Simulation summary

1. WSe2, doped with 10^20.7 cm⁻³ Ta, grown at 1100 °C with anion share 0.35 and 10^0 bar of hydrogen: VASP (PBEsol with hybrid band edges) log₁₀(p/cm⁻³) 20.66, acceptor ionisation energy 0.158 eV, log10 of the solubility limit in cm⁻³ 20.92, thermodynamic supersaturation -0.120 eV